Simulation summary

SrMg2Sb2O8 (P-3, No. 147)
functional: r2SCAN
heat of formation: -2.19 eV per atom

RaPtBr6 (R-3m, No. 166)
functional: HSE06
heat of formation: -1.16 eV per atom

Y4AuS2 (Cmcm, No. 63)
functional: r2SCAN
heat of formation: -1.61 eV per atom

Ag2CdGeTe2Se2 (C2, No. 5)
functional: optPBE-vdW
heat of formation: -0.21 eV per atom

ZnHg3Te4 (R3m, No. 160)
functional: LDA
heat of formation: -0.20 eV per atom

ZrSn5N8 (R-3m, No. 166)
functional: MS1
heat of formation: -0.05 eV per atom

Ni2(AsO4)F (Cc, No. 9)
functional: r2SCAN+U
heat of formation: -1.57 eV per atom

NaTiO2 (P6_3/mmc, No. 194)
functional: r2SCAN
heat of formation: -2.69 eV per atom

K7NaO4 (Imm2, No. 44)
functional: MACE-MPA-0 (machine-learned potential)
heat of formation: -1.10 eV per atom

ScMn4Si2 (P4_2/mnm, No. 136)
functional: r2SCAN
heat of formation: -0.42 eV per atom

ZnGaPS (Pmn2_1, No. 31)
functional: r2SCAN
heat of formation: -0.72 eV per atom

PdGa4 (P-42_1c, No. 114)
functional: r2SCAN
heat of formation: -0.17 eV per atom

Nb2CP MAX phase
functional: PBEsol
heat of formation: -0.89 eV per atom

La2MgSnC (P4/mmm, No. 123)
functional: r2SCAN
heat of formation: -0.50 eV per atom

SnGe3Te4 (R-3m, No. 166)
functional: r2SCAN
heat of formation: -0.06 eV per atom

RbTaTeO6 (Imma, No. 74)
functional: r2SCAN
heat of formation: -2.15 eV per atom